Calculated properties

ZnPbF6 (space group R-3), hole carriers
functional: HSE06+SOC
S (900 K, doping 1e+18 cm⁻³): 838 μV/K
S (900 K, doping 1e+19 cm⁻³): 640 μV/K
S (900 K, doping 1e+20 cm⁻³): 441 μV/K
S (900 K, doping 1e+21 cm⁻³): 242 μV/K

Pd5RhMg6 (space group Cmmm)
functional: r²SCAN
Re ε_r at 633 nm wavelength: -9.4
imaginary dielectric function ε_2(633 nm): 13

La2Ag4ZnGa3 (space group P-4m2)
functional: r²SCAN
electric field gradient V_zz at La: 5.25 ×10²¹ V/m²
quadrupole asymmetry parameter for lanthanum: 0.00
La NQCC (absolute value): 26.2 MHz
highest La NQR frequency: 5.61 MHz
electric field gradient V_zz at Zn: -0.14 ×10²¹ V/m²
quadrupole asymmetry parameter for zinc: 0.00

Rh5Zn3 (space group Cmmm)
functional: r²SCAN
Re ε_r at 633 nm wavelength: -15
imaginary dielectric function ε_2(633 nm): 27

Hf4BN3 (space group Pm-3m)
functional: PBEsol+SOC
EPC constant λ: 0.52
partial λ of the lowest three phonon branches relative to λ_tot: 26 %
critical temperature for superconductivity: 2.2 K
superconducting critical temperature T_c (anisotropic calculation): 2.6 K
McMillan superconducting critical temperature: 2.8 K
superconducting transition temperature from the Allen–Dynes formula: 2.8 K

Cu2SiSe0.75S2.25 (space group Cc), randomly mixed alloy
functional: r²SCAN
E_form: -0.49 eV/atom

Be2PN3 (space group Cc)
functional: HSE06
magnetic moment: 0.00 Bohr magnetons per atom

Al2Fe3 (space group Fdd2)
functional: PBEsol
magnetic moment: 1.19 Bohr magnetons per atom

Ag3Mg (space group P6_3/mmc)
functional: r²SCAN
electric field gradient V_zz at Mg: -0.08 ×10²¹ V/m²
quadrupole asymmetry parameter for magnesium: 0.00
Mg NQCC (absolute value): 0.403 MHz
highest Mg NQR frequency: 0.121 MHz
electric field gradient V_zz at Ag: 1.56 ×10²¹ V/m²
quadrupole asymmetry parameter for silver: 0.88

HgMgTe2 (space group R3m)
functional: LAK
volume: 36.2 A^3/atom

LiCr3Cl8 (space group R-3m)
functional: r²SCAN+U+rVV10
E_form: -1.47 eV/atom

LiBiO2 (space group P4/nmm)
functional: r²SCAN+rVV10
distance to the convex hull: 61 meV atom⁻¹
atomization energy per atom: 4.04 eV/atom
mass density: 7.50 g/cm3
heat of formation with spin-orbit effects included: -1.482 eV/atom

ZnRhRuZr (space group Pmmm)
functional: r²SCAN
shear modulus μ: 77.5 GPa
tensile modulus: 205 GPa
Poisson's ratio ν: 0.32
mass density: 9.85 g/cm3
bulk modulus under hydrostatic loading: 192 GPa
A^U: 0.33

MgCaSeS (space group Amm2)
functional: HSE06
volume: 24.0 A^3/atom

TaZn (space group P4/mmm)
functional: r²SCAN
colour parameter L*: 76
a* (CIELAB colour): 1
b* value: 5
C*: 5

Al(001)/YF3(111) interface
functional: r²SCAN+rVV10 with HSE06 band edges
E_c − E_F at the interface: 3.36 eV

EuSr2AsCl3 (space group P4/mmm)
functional: r²SCAN+rVV10
valence-band separation E_v1 − E_v2 within the VBM spin channel: 0.00 eV

ZnCsF4 (space group C2/c)
functional: HSE06
max abs(m) in Zn atomic spheres: 0.31 μ_B
max abs(m) in F atomic spheres: 0.18 μ_B

Li2ScYSe4 (space group P2/m)
functional: PET-MAD-S 1.6 (machine-learned potential)
E_form: -1.90 eV/atom

monoclinic WZnO4, native O interstitial
functional: HSE06
remark: further charges may be stable
(+/0) charge transition level above the VBM: 1.31 eV
(+/0) charge transition level below the CBM: 3.08 eV
(0/2-) charge transition level above the VBM: 3.32 eV
(0/2-) charge transition level below the CBM: 1.07 eV

ordered Cd0.5Zn0.5 (space group Pm-3m)
functional: vdW-DF-cx
remark: doubtful
mean Fermi velocity ⟨v_F⟩: 13.40 10⁵ m/s

Ni2Mn2GeSb (space group I-42d)
functional: r²SCAN
mass density: 7.40 g/cm3
ΔE vs. competing phases: 58 meV atom⁻¹
atomization energy per atom: 4.00 eV/atom
DOS at the Fermi level: 0.40 per eV per atom

PdHg2Br8 (space group C2/m)
functional: r²SCAN+rVV10
volume: 30.0 A^3/atom

YLa3O6 (space group Ia-3)
functional: derived from first-order quasi-harmonic phonons in HSE06 (with r²SCAN's k-mesh correction)
absolute deviation of the average CLTE at room temperature from 17 × 10⁻⁶/K, calculated with HSE06: 9.10 ×10⁻⁶ K⁻¹